Computed values

We ran PET-MAD-S 1.6 (machine-learned potential) on WPt2Cu (space group P4/mmm, tetragonal) and found that its unit-cell volume is 57.85 Å³ and its number of atoms in the cell is 4.

When Cs2HfF4Br2 (space group C2/m) is calculated with PET-MAD-S 1.6+D3(BJ) (machine-learned potential) (remark: doubtful: it relaxed to a cell whose proportions differ from the given one's by over 8%), the unit-cell volume is 472.0 Å³, the number of atoms in the cell is 18 and the volume per atom is 26.22 Å³.

When ZrNb2C2 (space group Immm, orthorhombic) is calculated with r²SCAN+SOC, the unit-cell volume is 141.6 Å³ and the number of formula units Z is 2.

We ran DFT (r2SCAN) on TiMoB2O8 (space group I-4m2, tetragonal) and found that its unit-cell volume (Z = 2) is 202.3 Å³ and its volume per atom is 8.430 Å³.

We ran r²SCAN-L on BaRu2AsP (space group I4mm, tetragonal) and found that its unit-cell volume is 208.2 Å³, its number of formula units Z is 2 and its volume per atom is 20.82 Å³.

When Pb3Mg2S5 (space group I4/mmm) is calculated with MACE-MPA-0 (machine-learned potential), the unit-cell volume is 480.7 Å³, the number of atoms in the cell is 20 and the volume per atom is 24.04 Å³.

We ran r²SCAN+D3(BJ)-ATM on In4BiSb3S12 (space group Pm, monoclinic) and found that its unit-cell volume is 476.9 Å³ and its number of formula units Z is 1.

We ran DFT (r2SCAN) on MoCu2Al (space group P4mm, tetragonal) and found that its unit-cell volume (4 atoms) is 52.75 Å³.

When CuMnSc2O5 (space group P-6m2) is calculated with r²SCAN+U, the unit-cell volume (9 atoms) is 107.6 Å³.

We ran EAM (force field) on Cu3Au-type PtCu3 and found that its unit-cell volume (Z = 1) is 47.19 Å³.

We ran DFT (PBEsol) on Lu4CO3 (space group Pm-3m, cubic) and found that its unit-cell volume (Z = 1) is 103.5 Å³ and its volume per atom is 12.94 Å³.

We ran PET-OMat-S (machine-learned potential) on BaYIn2 (space group P4/mmm, tetragonal) and found that its unit-cell volume is 129.3 Å³ and its number of formula units Z is 1.